[PBEsol] Ta5Hg (P4/mmm, #123): average volume per atom = 18.1 Å^3/atom
[r²SCAN+U] Li2CoW2O8 (P-1, #2): bulk-to-shear modulus ratio = 1.94, longitudinal sound velocity vL = 5.41 km s⁻¹, sound velocity vT (shear mode) = 2.99 km s⁻¹, average sound velocity = 3.33 km s⁻¹, Debye temperature TD = 454 K, theoretical minimum κL = 1.3 W/(m·K)
[r²SCAN+SOC] MnAlSi (Pnma, #62): spin-orbit-induced spin splitting in the valence band = 0.00 meV, VB spin-splitting coefficient α = 0.00 eV Å, SOC-induced conduction-band spin splitting = 0.00 meV, SOC-induced spin-splitting parameter α (conduction band) = 0.00 eV Å
[r²SCAN] Tl2PdHgCl6 (C2/m), +3% shear strain between [001] and [010]: strain energy = 0.625 meV atom⁻¹, τ_shear = 0.230 GPa
[r²SCAN] SrNi4Sn6 (I-42m, #121): average volume per atom = 19.9 Å^3/atom
[r²SCAN shifted to the HSE06 gap] Li3PdNp2S6 (C2/m, #12): static refractive index n(0) = 2.88, clamped-ion dielectric permittivity ε(∞) = 8.27, 589 nm refractive index = 2.49, long-wavelength birefringence = 0.524, optical anisotropy Δn (589 nm) = 0.327, photon energy hν at the 1 per micron onset of direct absorption = 1.45 eV
[r²SCAN+rVV10 with HSE06 band edges] In2MoO4(TeO3)2 (P21/c, #14), magnesium at the indium position, Wyckoff position 4e at (0.18, 0.74, 0.13): unpaired-spin count for q = 0 = 1, unpaired-spin count for q = -1 = 0.00
[r²SCAN] Ti5TaRh4 (P4/mmm, #123): density of states at the Fermi level = 0.92 per eV per atom
[r²SCAN] HfTiPd4 (C2/m, #12): real part of the dielectric function at 633 nm = 12, ε2 at 633 nm = 13
[HSE06] Nb2FeNiSn2 (I-42d): calculated energy band gap = 0.66 eV
[r²SCAN] RbAgBiF5 (C2/c, #15): energy offset between the first and second valence bands = 0.20 eV
[r²SCAN+U] Fe6O7F5 (C2, #5), at a temperature of 300 K: intragranular κ_lat along the a axis (grain size 100 nm) = 3.9 W/(m·K), single-grain lattice thermal conductivity κl (b axis, 100 nm grain) = 5.3 W/(m·K), κL ∥ c (within one 100 nm grain) = 3.2 W/(m·K)
[r²SCAN] LaNi3Pt2 (Cmmm, #65): volume-normalized absorption cross section of a small nanosphere in water (400–700 nm) = 15 μm²/μm³, volume-normalized absorption cross section of a small nanosphere in water (700–1350 nm) = 4.0 μm²/μm³
[r²SCAN] zircon-type YbAsO4, uniaxial strain ∥ [001]: -3% (remark: 4f levels left out): calculated minimum vertical band gap = 4.833 eV
[r²SCAN with HSE06 band edges] Y3CuO6 (P-1, #2) (remark: only lower bounds): p-type Fermi-level pinning energy relative to the valence band maximum = 0.53 eV, n-type pinning energy below the conduction band minimum = -0.10 eV
[PBEsol] MnNi6Zn (P4/mmm, #123): electron-phonon resistivity at 300 K = 6.7 μΩ·cm